First-principles data

r²SCAN run on trigonal intermetallic Hf₂Ni₆Ga (P3̄m1, #164) finished: unit cell volume = 117.7 Å³, number of formula units Z = 1
r²SCAN+rVV10 run on wurtzite BP (P63mc) finished: volume of the unit cell = 46.52 Å³, number of formula units Z = 2
r²SCAN run on tetragonal La₂O₂S (I4/mmm, #139) finished: unit-cell volume (Z = 2) = 196.9 Å³
r²SCAN+rVV10 run on trigonal Ba₂C₆As (P3̄m1, #164) finished: unit cell volume = 152.8 Å³, number of formula units Z = 1
r²SCAN run on orthorhombic Hf₃MoCN₃ (Amm2, #38) finished: volume of the unit cell = 183.5 Å³, number of atoms in the cell = 16, volume per atom = 11.47 Å³
PBEsol run on monoclinic ScYO₃ (scandium yttrium oxide) (C2/m, #12) finished: unit cell volume (20 atoms) = 266.9 Å³
SevenNet-0 (machine-learned potential) run on trigonal SiGe (P3m1, #156) finished: unit cell volume = 130.8 Å³, number of formula units Z = 3
r²SCAN run on orthorhombic BaTiOF₄ (Pbcm, #57) finished: volume of the conventional unit cell = 391.7 Å³, number of atoms in the cell = 28
r²SCAN run on Eu2H2ICl (P4mm) finished: cell volume V (Z = 1) = 132.7 Å³
r²SCAN run on rhombohedral PrGa₃(BO₃)₄ (R32, #155) finished: volume of the conventional unit cell (hexagonal axes, Z = 3) = 591.0 Å³
r²SCAN run on tetragonal Ba₄Ru₃O₁₀ (barium ruthenium oxide) (I4/mmm, #139) finished: volume of the unit cell (Z = 2) = 474.0 Å³, volume per atom = 13.94 Å³
r²SCAN+U run on Li3NiOF3 (P4/mmm) finished: volume of the conventional unit cell (Z = 1) = 67.76 Å³
LDA run on orthorhombic Ba₄ZrSnO₈ (barium zirconium tin oxide) (Cmmm, #65) finished: unit cell volume (Z = 2) = 450.6 Å³
HSE06+D3 run on hexagonal AlSe (aluminum selenide) (P6₃/mmc, #194) finished: unit cell volume (8 atoms) = 191.0 Å³, volume per atom = 23.87 Å³
EAM (force field) run on orthorhombic intermetallic CoNi₂Cu₄ (Imm2, #44) finished: unit-cell volume = 160.3 Å³, number of atoms in the cell = 14
SevenNet-0 (machine-learned potential) run on orthorhombic intermetallic CoRhAl (Pmmm, #47) finished: conventional cell volume = 48.39 Å³, number of atoms in the cell = 3